Ru7La3 in P321 | DFT (r2SCAN) | formation enthalpy -0.1 eV per atom
AgYCaTe3 in Cmcm | DFT (r2SCAN) | wavenumber of the lowest-lying optical phonon at the Brillouin zone centre (negative if imaginary) 38.30 cm^-1